Computed values

maricite-type AgMgO4V, point defect Li_Mg, reservoirs: phases into which the host would decompose by r2SCAN with HSE06 band edges (remark: further charges may be stable) → defect formation energy at the valence band maximum (q = 0) 1.06 eV, defect formation energy at the valence band maximum (q = -1) 1.83 eV
AlAs7BiGa7 (space group #160) by PET-MAD-S 1.6+D3(BJ) (machine-learned potential) (remark: without LO-TO splitting) → highest Γ-point phonon frequency 379 cm^-1
BiCdFO2 (space group #11) by r2SCAN+D3(BJ) → computed band gap 3.12 eV
CoGeMnTi (space group #216) by PBEsol → mean atomic volume 11.8 Å³ per atom
interface between amorphous Si0.6Al0.4O1.1N0.47 and 4H-SiC by r2SCAN with hybrid band edges (remark: a learned potential made the glass) → hole injection barrier 1.43 eV
LaSc3O6 (space group Imm2), +1% biaxial strain in the (010) plane, other dimensions held by r2SCAN → harmonic mean of the directional hole effective masses 1.154 m₀, E(ε) − E(0) 2.951 meV per atom, average in-plane stress (σxx + σyy)/2 (tensile > 0) 4.127 GPa
TaSe2H (space group R3m), on the lattice of TaS2H by MS-PBEl → computed band gap 1.34 eV
glassy Bi0.55Pb0.45O1.275 by r2SCAN+rVV10 (remark: a learned potential made the glass; the cells have voids; this method failed its lab check; its conductivities tend to be low) → Allen–Feldman thermal conductivity κAF at T = 600 K 0.401 W m-1 K-1
GeRh5Sc2Si2 (space group #127) by r2SCAN → Sc 3d PDOS at EF (states/eV/Sc atom) 0.46, Rh 4d PDOS at EF (states/eV/Rh atom) 0.35, Ge 4s PDOS at EF (states/eV/Ge atom) 0.058, Ge 4p PDOS at EF (states/eV/Ge atom) 0.23, Si 3p PDOS at EF (states/eV/Si atom) 0.14
Ba6SrZr(BO3)6 (space group R-3), holes by HSE06 + SOC (remark: The holes are so heavy that they may hop rather than move in bands, which the calculation assumes) → Seebeck coefficient (1e+18 cm⁻³ doping, 600 K) 793 μV K⁻¹, Seebeck coefficient (1e+19 cm⁻³ doping, 600 K) 595 μV K⁻¹, Seebeck coefficient (1e+20 cm⁻³ doping, 600 K) 396 μV K⁻¹, Seebeck coefficient (1e+21 cm⁻³ doping, 600 K) 196 μV K⁻¹
ordered In0.5Ga0.5F3 (space group #163) by r2SCAN → Vzz at the In nucleus -2.48 ×10²¹ V/m², asymmetry parameter of the electric field gradient at In 0.00, In quadrupolar coupling magnitude 46.3 MHz, In NQR frequency ν_NQR (highest line) 7.72 MHz, Vzz at the Ga nucleus -0.66 ×10²¹ V/m², asymmetry parameter of the electric field gradient at Ga 0.00
Mn2NiY2 (space group #64) by r2SCAN → maximum on-site magnetic moment 3.59 μB, volume magnetization μ0M 0.70 T, absolute DOS spin polarization at EF 45 %, FM stabilisation energy against the most favourable competing order 17 meV per magnetic atom
LaZn3As3 (space group Pnma), neutral La vacancy, La-rich by r2SCAN → ΔEf without atomic relaxation 5.30 eV
Sr2NH (strontium nitride hydride) (space group #166) by r2SCAN → Bader volume averaged over Sr sites 20.1 Å³, Bader volume averaged over N sites 21.6 Å³, Bader volume averaged over H sites 17.2 Å³
AgAsO8V2 (space group #164) by r2SCAN → band-gap shift per unit pressure -66.2 meV/GPa, computed dE_g/d ln V 4.10 eV, computed V(∂Eg^dir/∂V) 3.91 eV, bulk modulus 61.9 GPa
AsSc4Se4 (space group #87) by r2SCAN → bare Drude plasma energy 2.86 eV, lowest plasmon frequency 0.93 eV, spectral width of the transmission window above the plasmon 0.00 eV, solar absorptivity of the opaque material 67 %, light transmittance τv of a 10 nm layer 43 %, width of the photon-energy range with hyperbolic dispersion 0.00 eV